AuIn₅Te₈ (gold indium telluride) in No. 5 by r2SCAN+rVV10 -> Cv (T = 50 K) 186 J/(mol K), Cv (T = 100 K) 283 J/(mol K), Cv (T = 200 K) 330 J/(mol K), Cv (T = 298 K) 340 J/(mol K), Cv (T = 600 K) 347 J/(mol K), Cv (T = 1000 K) 349 J/(mol K)
BaNiGe (barium nickel germanide) in No. 62 by r2SCAN -> Cv (T = 50 K) 33.3 J/(mol K), Cv (T = 100 K) 54.6 J/(mol K), Cv (T = 200 K) 68.1 J/(mol K), Cv (T = 298 K) 71.4 J/(mol K), Cv (T = 600 K) 74.1 J/(mol K), Cv (T = 1000 K) 74.4 J/(mol K)